Simulation summary

r2SCAN gives the Mn-Co-Ir compound MnCo2Ir (Pmmm) a magnetic moment of 4.0 μB per formula unit.
PBEsol predicts that CHf3N3V (I4mm) (remark: not the ground state) has a total spin moment of 1.07 μB per formula unit.
r2SCAN predicts that the La-Mg-Ni compound LaMg11Ni (C2/m) has a total spin moment of 0.00 μB/formula unit.
r2SCAN gives EuBi2 (Cmcm) a total spin moment of 0.00 μB/formula unit.
r2SCAN gives CaCu2H4 (calcium copper hydride) (P4/mmm) a magnetic moment per formula unit of 0.00 μB.
PBEsol predicts that the Ta-Ti-Co-In compound TaTiCoIn (P4mm) (remark: another spin order may be lower) has a magnetic moment of 0.72 μB/formula unit.
r2SCAN gives LaPd2Sb2 (P4/nmm) a net moment of 0.00 μB/formula unit.
r2SCAN gives the Eu-Au compound EuAu (Cmcm) a total spin moment of 7.28 μB per formula unit.
r2SCAN+rVV10 predicts that GdBi3O6 (gadolinium bismuth oxide) (Cm) (remark: the magnetic order is undecided) has a magnetic moment of 0.00 μB/formula unit.
r2SCAN gives B4Hf2NZr (R-3m) a net magnetic moment of 0.00 μB/formula unit.
r2SCAN+U gives Y2TiVO6 (yttrium titanium vanadium oxide) (P2_1/c) a magnetic moment of 0.00 μB per formula unit.
r2SCAN gives V3Fe3C (vanadium iron carbide) (Fd-3m) a total spin moment of 4.63 μB per formula unit.
r2SCAN+D3(BJ) predicts that the Ti-Cu-Al compound Ti2CuAl3 (R-3m) has a net moment per formula unit of 1.82 μB.
PBEsol gives the Co-Pd-Ag-Sn compound Co3PdAg5Sn3 (P3m1) (remark: another spin order may be lower) a total magnetic moment per formula unit of 3.89 μB.
PBEsol+SOC gives Fe2NiZnN (iron nickel zinc nitride) (P4/mmm) (remark: another spin order may be lower) a net moment per formula unit of 4.18 μB.
PBE predicts that Li3BiSe3 (lithium bismuth selenide) (P6_3) has a total magnetic moment of 0.00 μB/formula unit.